rev-vdW-DF2 predicts that rhombohedral NO5SF (space group No. 160) has a volume of the conventional unit cell (hexagonal axes, Z = 3) of 343.2 Å³ and a volume per atom of 14.30 Å³.
r²SCAN predicts that monoclinic MoNb2K2O9 (space group No. 8) has a cell volume V of 753.2 Å³ and a number of formula units Z of 4.
r²SCAN predicts that tetragonal TiSc4C4 (space group No. 87) has a cell volume (18 atoms) of 247.6 Å³ and a volume per atom of 13.76 Å³.
PBE gives C54 NbSi2 (space group Fddd) a volume of the conventional unit cell (Z = 8) of 355.6 Å³ and a volume per atom of 14.82 Å³.
r2SCAN+U predicts that tetragonal Cr2OF5 (space group No. 119) has a unit cell volume (32 atoms) of 507.5 Å³ and a volume per atom of 15.86 Å³.
PBEsol predicts that LaSF (space group P63/mmc) has a unit cell volume of 113.6 Å³ and a number of atoms in the cell of 6.
r²SCAN predicts that monoclinic InMg (space group No. 12) has a volume of the unit cell (Z = 4) of 185.6 Å³.
r2SCAN+SOC gives hexagonal AuSi (space group No. 194) a unit cell volume of 70.99 Å³ and a number of formula units Z of 2.
PET-MAD-S 1.6+D3(BJ) (machine-learned potential) predicts that orthorhombic Zn6SSe2Te3 (space group No. 25) has a conventional cell volume of 294.0 Å³, a number of atoms in the cell of 12 and a volume per atom of 24.50 Å³.
PBEsol predicts that tetragonal Mn6Mo3CrV2 (space group No. 107) has a unit cell volume of 289.5 Å³, a number of atoms in the cell of 24 and a volume per atom of 12.06 Å³.
CHGNet 0.3.0 (machine-learned potential) gives TiV2NbO8 (space group Immm) a conventional cell volume (24 atoms) of 264.3 Å³.
r²SCAN predicts that half-Heusler TiNiSn (space group F-43m) has a unit cell volume of 206.0 Å³ and a number of atoms in the cell of 12.
PBEsol gives orthorhombic SnBa3Cl2 (space group No. 71) a volume of the unit cell (Z = 2) of 434.9 Å³ and a volume per atom of 36.24 Å³.
PBE+U gives orthorhombic NiMnNa2F7 (space group No. 74) a unit cell volume of 575.5 Å³ and a number of formula units Z of 4.
r²SCAN predicts that monoclinic Ti3Sc2Si4 (space group No. 14) has a cell volume of 295.7 Å³, a number of atoms in the cell of 18 and a volume per atom of 16.43 Å³.
r²SCAN predicts that rhombohedral UTeO6 (space group No. 148) has a volume of the conventional unit cell (hexagonal axes, 24 atoms) of 348.2 Å³.
r²SCAN gives Hf5Fe4Zn (space group P4/mmm) a volume of the unit cell (10 atoms) of 157.2 Å³.
r²SCAN predicts that orthorhombic Ga2O3 (space group No. 60) has a unit cell volume (Z = 4) of 189.1 Å³ and a volume per atom of 9.453 Å³.
HSE06 predicts that Sr3PBr3 (space group Pm-3m) has a unit cell volume (7 atoms) of 238.9 Å³.
r²SCAN gives orthorhombic BaBr2O6 (space group No. 43) a unit cell volume (72 atoms) of 1305 Å³.
PBEsol gives triclinic AlScCs2C4O12 (space group No. 2) a conventional cell volume (Z = 1) of 276.8 Å³ and a volume per atom of 13.84 Å³.
BLYP gives tetragonal Sn2RbBr5 (space group No. 140) a unit cell volume of 1295 Å³ and a number of atoms in the cell of 32.
r²SCAN predicts that Cs4CuCdSnAs (space group P21/m) has a unit cell volume of 662.2 Å³ and a number of formula units Z of 2.
r²SCAN gives tetragonal Tc2MoNb2 (space group No. 99) a volume of the unit cell of 159.4 Å³, a number of atoms in the cell of 10 and a volume per atom of 15.94 Å³.
r²SCAN gives monoclinic WSrBa2Se6 (space group No. 12) a unit cell volume (20 atoms) of 609.2 Å³ and a volume per atom of 30.46 Å³.
HSE06+D3 gives monoclinic FeLa2S4 (space group No. 11) a conventional cell volume of 625.0 Å³, a number of atoms in the cell of 28 and a volume per atom of 22.32 Å³.
rev-vdW-DF2 gives trigonal Sn2VSe6 (space group No. 164) a cell volume (9 atoms) of 217.2 Å³ and a volume per atom of 24.13 Å³.
MS2 gives palmierite-type Nb2Ba3O8 a volume of the conventional unit cell (hexagonal axes) of 681.8 Å³ and a number of formula units Z of 3.
PET-OMAD-S (machine-learned potential) gives orthorhombic AlCuSTe (space group No. 24) a unit cell volume (16 atoms) of 354.3 Å³.
r2SCAN+rVV10 gives rhombohedral RbSbB6O12 (space group No. 167) a unit cell volume (hexagonal axes) of 1321 Å³ and a number of atoms in the cell of 120.
revTPSS predicts that forsterite (Mg2SiO4) (space group Pnma) has a volume of the conventional unit cell (28 atoms) of 292.9 Å³ and a volume per atom of 10.46 Å³.
TM predicts that cubic TiBaO3 (space group No. 221) has a cell volume (Z = 1) of 64.00 Å³.